Computed values

Formula	Space group	System	Theory	Remark	Enthalpy relative to the Pmma structure [meV/atom]
NaHg	R-3m	pressure: 4 GPa	LDA	doubtful: it includes the strain energy of another functional's geometry	135.4